{"formula": "CdTe2Zn", "sg": "R3m", "xc": "DFT (r2SCAN)", "unit-cell volume (hexagonal axes, 12 atoms) [Å³]": 382.0}
{"formula": "Cs2GaLi3O4", "sg": "Ibam", "xc": "DFT (r2SCAN)", "unit cell volume (40 atoms) [Å³]": 594.8, "volume per atom [Å³]": 14.87}